Calculations on hexagonal Zr4TlC2 [P63/mmc] with DFT-r2SCAN yield a cell volume (14 atoms) of 252.3 Å³.
With DFT-PBEsol, we obtain for tetragonal Ti2PtNi2 [P4/mbm] a cell volume of 131.8 Å³ and a number of atoms in the cell of 10.
Calculations on RbRhSe2 [R-3m] with revTPSS yield a cell volume (hexagonal axes, 12 atoms) of 287.9 Å³.
Calculations on orthorhombic SrCaMgAsSb [Cmc21] with DFT-r2SCAN yield a cell volume (20 atoms) of 592.2 Å³.
With DFT-PBEsol, we obtain for tetragonal MgGa2GeN4 [I-4] a cell volume of 184.6 Å³ and a number of atoms in the cell of 16.
Calculations on orthorhombic KTlAu2I4 [I222] with LC-ωPBE yield a cell volume (16 atoms) of 631.5 Å³ and a volume per atom of 39.47 Å³.
Calculations on orthorhombic ScRhSi3 [Cmmm] with DFT-PBEsol yield a cell volume of 324.7 Å³ and a number of formula units Z of 4.
With DFT-PBE, we obtain for cubic Mg4Se3S [Pm-3m] a cell volume of 160.8 Å³, a number of atoms in the cell of 8 and a volume per atom of 20.10 Å³.